First-principles data

Crystal  Space group  System  Theory  Remark  Result
orthorhombic Cu2HgS2Se2Si  Fmm2  vacancy on the Cu sublattice (V_Cu)  r²SCAN with HSE06 band edges  -  acceptor ionization energy (-/0) 0.04 eV; trap depth Ec − Et (-/0) 1.28 eV
monoclinic NiV  P2_1/m  +0.8% uniaxial strain along [010]  SevenNet-l3i5 (machine-learned potential)  -  lowest ω_opt(Γ) (< 0 if imaginary) 102.0 1/cm
rhombohedral PtTe  R-3m  Ge substitutional on Te (Ge_Te), 1 in 14  rMS-RPBEl  -  density of states within about 0.4 eV of the Fermi energy 0.432 states/eV per atom
Sc4O  Pm-3m  -  MACE-MPA-0 (machine-learned potential)  -  lowest ω_opt(Γ) (< 0 if imaginary) 157.2 1/cm
cubic silver(I) hexafluoroantimonate  Ia-3  -  DFT-HSE06  -  computed Eg^dir 3.73 eV; computed band-gap energy (incl. SOC) 3.57 eV; computed lowest direct energy gap with spin–orbit effects 3.57 eV
cubic F6In2MgZn  Fm-3m  -  DFT-r2SCAN  -  computed Eg 3.03 eV
tetragonal Mg2PPd2Pt4  I4/mmm  -  DFT-r2SCAN  -  average volume per atom 16.1 Å3/atom
LaAu4  I4/mmm  -  DFT-r2SCAN  -  energy width ΔE of the hyperbolic window 0.00 eV; average imaginary part of the interband relative permittivity (800–2500 nm) 29
orthorhombic Dy3Os  Pnma  -  DFT-r2SCAN  -  CIELAB lightness 77; color coordinate a* 0.00; b* -1; CIE 1976 a,b chroma 1
orthorhombic Rh2YZn3  Cmcm  -  DFT-r2SCAN  -  energy width ΔE of the hyperbolic window 0.00 eV; average imaginary part of the interband relative permittivity (800–2500 nm) 36
rhombohedral Bi2SbSn4  R-3m  -  r²SCAN+rVV10  -  5s orbital population per Sn atom (occupied states) 1.6; occupied Sn 5s band centre relative to EF -6.75 eV; 5p orbital population per Sn atom (occupied states) 2.3; occupied Sn 5p band centre relative to EF -3.09 eV; 6s orbital population per Bi atom (occupied states) 1.8; occupied Bi 6s band centre relative to EF -10.85 eV
tetragonal Pd3TaZn2  P4/mmm  -  DFT-r2SCAN  -  incompressibility 180 GPa
Ca4CuAg3  Pmm2  -  DFT-r2SCAN  -  mean net atomic charge of Ca from Bader analysis 1.34 e; mean net atomic charge of Cu from Bader analysis -1.23 e; mean net atomic charge of Ag from Bader analysis -1.38 e
monoclinic MgSc2Te4  C2/m  -  DFT-HSE06  -  computed Eg^dir 1.35 eV; computed band-gap energy (incl. SOC) 0.98 eV; mass density 5.10 g/cm3; signed distance to the hull of all other phases (positive above) 1 meV per atom
monoclinic MgS6Sn2Tl2  C2/m  -  r²SCAN+rVV10  -  computed Eg^dir 1.43 eV; computed band-gap energy (incl. SOC) 1.05 eV
alpha-aluminum(III) oxide  R-3c  Mg-C pair (Mg_Al–C_Al)  DFT-HSE06  -  acceptor ionization energy (-/0) 5.20 eV; trap depth Ec − Et (-/0) 2.90 eV; trap level Et − Ev (2-/-) 5.45 eV; trap depth Ec − Et (2-/-) 2.66 eV
trigonal BiO6SbSn  P-31c  Si substitutional on Sb (Si_Sb)  r²SCAN with HSE06 band edges  further charges may be stable  acceptor ionization energy (-/0) 0.60 eV; trap depth Ec − Et (-/0) 2.85 eV
hexagonal Al4LaMg  P6/mmm  -  DFT-r2SCAN  -  shear modulus G 40.2 GPa; E 100 GPa; Poisson ratio (ν) 0.25; mass density 3.52 g/cm3; hydrostatic bulk modulus 66.5 GPa; A^U 0.41
monoclinic Ca2Cu2HfS5  C2/m  at 300 K  DFT-r2SCAN  -  median vg (heat carriers, highest-κ direction) 1.8 km s⁻¹; median τph (heat carriers, highest-κ direction) 4.4 ps
monoclinic Cd2Mg2S3Se(010) slab  Cm  4.1 Å film  DFT-PBEsol  -  CBM depth below vacuum 3.54 eV
cubic Fe7K5O13  F23  -  r²SCAN+U  -  shear modulus G 12 GPa; E 31 GPa
rhombohedral NbSn2Ta4  R-3m  -  DFT-r2SCAN  -  5p orbital population per Sn atom (occupied states) 2.9; occupied Sn 5p band centre relative to EF -3.77 eV
CeMn4Al8  I4/mmm  -  DFT-r2SCAN  -  normalized volume derivative of the magnetic moment, (V/M)(dM/dV) 1.40; hydrostatic bulk modulus 88.9 GPa
Immm V3B4(001) on Pnma GdScO3(001)  -  -  r²SCAN+rVV10  this method failed a lab check: work of separation  work of separation 2.33 J/m²